First-principles data

Task: estimate the rev-vdW-DF2, Reuss's bound, as under hydrostatic pressure result for huntite-type yttrium aluminium borate.
Answer: compression modulus 184 GPa

Task: estimate the PBEsol result for ZrNbAl₆ (Cmmm).
Answer: compression modulus 120 GPa

Q: What does r2SCAN give for CaCuScSe₃ (P2₁/m)?
A: The compression modulus is 58 GPa.

Task: estimate the r2SCAN result for La5Co2Ga (I4/mcm).
Answer: compression modulus 42 GPa

Task: estimate the r2SCAN result for La₂Y₂Rh₃ (C2/m).
Answer: compression modulus 61 GPa

In the lab, RbTi2(PO4)3 (R-3c) shows a bulk modulus of 104 GPa (R-3c, single crystal, high-pressure single-crystal XRD).
Task: estimate the r2SCANh result for RbTi₂(PO₄)₃ (R3̄c).
Answer: compression modulus 133 GPa

Q: What does optPBE-vdW give for Cu₃ScIn₂O₆ (C2/m)?
A: The compression modulus is 122 GPa.

Task: estimate the r2SCAN+U result for TlFeO₃ (Pnma).
Answer: compression modulus 182 GPa

Task: estimate the r2SCAN result for Ti₃Nb₃Sn₂ (R32).
Answer: compression modulus 143 GPa

Q: What does r2SCAN give for YV₂Ga₄ (I4/mmm)?
A: The compression modulus is 102 GPa.

Task: estimate the r2SCAN result for KC₂O₂N₅ (P2₁/c).
Answer: compression modulus 15 GPa

Task: estimate the r2SCAN+U result for Ca₂YMoO₆ (C2/m).
Answer: compression modulus 150 GPa